{"compound": "NbHf2TiSi4", "space_group": "Pmmm", "method": "GGA-PBEsol", "unit cell volume [Å³]": 127.1, "number of atoms in the cell": 8}
{"compound": "InBe2Si2N5", "space_group": "P21", "method": "r²SCAN", "unit cell volume (Z = 8) [Å³]": 747.2}
{"compound": "Sb6Se2Te7", "space_group": "Cm", "method": "HSE06+D3", "unit cell volume (Z = 2) [Å³]": 932.6}
{"compound": "Al8Au3Ti", "space_group": "C222", "method": "GGA-PBEsol", "unit cell volume (24 atoms) [Å³]": 416.7}
{"compound": "AlIn2Sc4N7", "space_group": "R3m", "method": "r²SCAN+D3(BJ)-ATM", "unit cell volume (hexagonal axes, Z = 3) [Å³]": 471.1}
{"compound": "Al2Ir2La", "space_group": "P4/nmm", "method": "PET-OMat-S (machine-learned potential)", "unit cell volume (10 atoms) [Å³]": 191.3, "volume per atom [Å³]": 19.13}
{"compound": "Sn3Li8Na4Sb", "space_group": "P63mc", "method": "r²SCAN", "unit cell volume [Å³]": 693.1, "number of atoms in the cell": 32}
{"compound": "In2Sc3Te6", "space_group": "C2/m", "method": "r²SCAN+rVV10", "unit cell volume (Z = 2) [Å³]": 679.8}
{"compound": "La3ZrAl8", "space_group": "R3m", "method": "r²SCAN", "unit cell volume (hexagonal axes, Z = 3) [Å³]": 763.6}
{"compound": "Ru5W2Ta3", "space_group": "P2/m", "method": "GGA-PBE", "unit cell volume [Å³]": 156.1, "number of atoms in the cell": 10}
{"compound": "C15 Cr2Zr", "space_group": "Fd-3m", "method": "revTPSS", "unit cell volume [Å³]": 354.0, "number of formula units Z": 8, "volume per atom [Å³]": 14.75}
{"compound": "BiSbSe3", "space_group": "P21/m", "method": "PET-OMAD-S+D3(BJ) (machine-learned potential)", "unit cell volume (Z = 2) [Å³]": 257.3}
{"compound": "Zn2SnPAs", "space_group": "P4mm", "method": "PET-OMat-S (machine-learned potential)", "unit cell volume [Å³]": 116.1, "number of formula units Z": 1}
{"compound": "Si2P2O", "space_group": "Cmc21", "method": "GGA-PBEsol", "unit cell volume [Å³]": 360.0, "number of atoms in the cell": 20, "volume per atom [Å³]": 18.00}
{"compound": "RhCs4O4", "space_group": "C2/m", "method": "vdW-DF-cx", "unit cell volume (18 atoms) [Å³]": 419.8, "volume per atom [Å³]": 23.32}
{"compound": "MnYCsCl6", "space_group": "P312", "method": "GGA-PBEsol", "unit cell volume (Z = 1) [Å³]": 296.4, "volume per atom [Å³]": 32.93}
{"compound": "Y2GeC", "space_group": "R-3m", "method": "r²SCAN", "unit cell volume (hexagonal axes, Z = 3) [Å³]": 249.6}
{"compound": "Al4InAs4Sb", "space_group": "R3m", "method": "MACE-MPA-0 (machine-learned potential)", "unit cell volume (hexagonal axes) [Å³]": 769.6, "number of formula units Z": 3}
{"compound": "Zr6SiSb2", "space_group": "P-62m", "method": "PET-MAD-S 1.6 (machine-learned potential)", "unit cell volume (9 atoms) [Å³]": 197.2}
{"compound": "hcp Ni", "space_group": "P63/mmc", "method": "GGA-PBEsol", "unit cell volume [Å³]": 20.81, "number of atoms in the cell": 2, "volume per atom [Å³]": 10.41}
{"compound": "W4Ti", "space_group": "I4/m", "method": "r²SCAN", "unit cell volume (Z = 2) [Å³]": 158.3}
{"compound": "NiCaP2", "space_group": "I-4m2", "method": "r²SCAN", "unit cell volume [Å³]": 135.8, "number of atoms in the cell": 8, "volume per atom [Å³]": 16.97}
{"compound": "SiBiS3", "space_group": "P-31m", "method": "DFT-LDA", "unit cell volume (Z = 2) [Å³]": 230.0}
{"compound": "ScNiAs", "space_group": "F-43m", "method": "GGA-PBEsol", "unit cell volume [Å³]": 190.6, "number of formula units Z": 4}
{"compound": "HfZr4C2N3", "space_group": "R-3m", "method": "SevenNet-0 (machine-learned potential)", "unit cell volume (hexagonal axes, 30 atoms) [Å³]": 376.1}
{"compound": "BiY3O", "space_group": "Pm-3m", "method": "DFT-LDA", "unit cell volume [Å³]": 103.7, "number of atoms in the cell": 5, "volume per atom [Å³]": 20.74}
{"compound": "Sn3N4", "space_group": "I-43d", "method": "WC", "unit cell volume (28 atoms) [Å³]": 408.3, "volume per atom [Å³]": 14.58}
{"compound": "In2ZnSe4", "space_group": "I-4", "method": "DFT-LDA", "unit cell volume (14 atoms) [Å³]": 357.6}
{"compound": "BiAgBa2O6", "space_group": "Fm-3m", "method": "r²SCAN", "unit cell volume (40 atoms) [Å³]": 600.0}
{"compound": "In4SbP3", "space_group": "P-43m", "method": "r²SCAN", "unit cell volume (8 atoms) [Å³]": 223.4, "volume per atom [Å³]": 27.93}
{"compound": "BiCoCd2O6", "space_group": "Cmc21", "method": "PBE+U", "unit cell volume (40 atoms) [Å³]": 542.4, "volume per atom [Å³]": 13.56}
{"compound": "NaGeI3", "space_group": "Cmc21", "method": "r²SCAN+rVV10", "unit cell volume [Å³]": 684.8, "number of formula units Z": 4}